Calculated properties

orthorhombic LaHfNO2 in I212121, at a pressure of 2.5 GPa; r2SCAN; enthalpy relative to the Pmma structure: -113.5 meV/atom